{"compound": "Mn2Ir intermetallic", "space_group": "Pnma", "method": "r²SCAN", "mean atomic volume [Å³/atom]": 13.9}
{"compound": "Cu73Ta13W14 glass", "method": "r²SCAN", "remark": "a learned potential made the glass", "mass density (ρ) [g/cc]": 11.960, "average coordination number": 12.293, "avg. bond length [angstrom]": 2.649, "ΔE_form [eV/atom]": 0.206}
{"compound": "WCr5", "space_group": "Cmmm", "method": "r²SCAN", "magnetization [T]": 0.016, "Fermi-level spin polarization [%]": -5}
{"compound": "MgRh6Sb4 (magnesium rhodium antimonide)", "space_group": "P-6m2", "method": "r²SCAN", "ε′(633 nm)": 4.3, "imaginary relative permittivity (2nk) at 633 nm": 17}
{"compound": "SrRhSn intermetallic", "space_group": "C2/m", "method": "r²SCAN", "d_NN(Rh–Sn) [angstrom]": 2.61, "d_NN(Sr–Rh) [angstrom]": 2.91}
{"compound": "CrSi2O5", "space_group": "C2/m", "method": "r2SCAN+U+rVV10", "calculated density [g/cc]": 2.66, "energy relative to competing phases [meV/atom]": 86}
{"compound": "Li2ZnSiSe4", "space_group": "I-42m", "method": "r2SCAN+rVV10, without spin-orbit coupling, over all directions", "effective mass of electrons [m_0]": 0.23}
{"compound": "ordered Ba2Al0.5Ga1.5O5", "space_group": "Fmm2", "method": "GGA-PBEsol", "lowest zone-center optical phonon frequency (negative if imaginary) [cm-1]": -202.3}
{"compound": "CaP2O4", "space_group": "I4/mmm", "method": "SCAN", "effective mass of electrons [m_0]": 0.32}
{"compound": "stannite SnHgCu2Te4", "system": "+1.5% biaxial strain in the (001) plane", "method": "r²SCAN", "strain component in the direction normal to (001) [%]": -1.839}
{"compound": "potassium metazirconate (K2ZrO3)", "space_group": "Pnma", "system": "free carriers (electrons)", "method": "r2SCAN+SOC", "Seebeck coefficient (1e+18 cm⁻³ doping, 300 K) [μV/K]": -414, "Seebeck coefficient (1e+19 cm⁻³ doping, 300 K) [μV/K]": -223, "Seebeck coefficient (1e+20 cm⁻³ doping, 300 K) [μV/K]": -74}
{"compound": "amorphous Ge35Sb26Se39", "method": "r2SCAN+rVV10", "remark": "a learned potential made the glass", "mass density (ρ) [g/cc]": 5.203, "elastic modulus (E) [GPa]": 32.9, "average coordination number": 3.00, "avg. bond length [angstrom]": 2.573, "ΔE_form [eV/atom]": -0.0582}
{"compound": "Sm2Pr2O4Se3", "space_group": "Amm2", "method": "r²SCAN", "average Bader volume of Pr [Å³]": 18.2, "average Bader volume of Sm [Å³]": 16.9, "average Bader volume of O [Å³]": 14.3, "average Bader volume of Se [Å³]": 30.6}
{"compound": "SnBa2Se3F2", "space_group": "Pnma", "method": "r²SCAN", "largest eigenvalue of κ_lat (r2SCAN, phonon BTE, T = 300 K) [W m-1 K-1]": 1.99}
{"compound": "B25Co8Fe67 glass", "method": "r²SCAN", "remark": "a learned potential made the glass", "mass density (ρ) [g/cc]": 7.346, "average coordination number": 12.055, "avg. bond length [angstrom]": 2.438, "ΔE_form [eV/atom]": -0.010}
{"compound": "Ag2ZnNiF6 (silver zinc nickel fluoride)", "space_group": "P-1", "method": "r2SCAN+U", "shear modulus [GPa]": 16.9, "elastic modulus (E) [GPa]": 47.9, "negative ratio of transverse to axial strain": 0.42, "calculated density [g/cc]": 6.14, "modulus of hydrostatic compression [GPa]": 95.9, "universal anisotropic index": 9.0}